Calculated properties

Compound; Symmetry; Theory; Stiffness coefficient c44 [GPa]; Stiffness coefficient c55 [GPa]; Stiffness coefficient c66 [GPa]
SrCa2Pd intermetallic; Cmcm, #63; DFT (r2SCAN); 10.4; 18.9; 17.4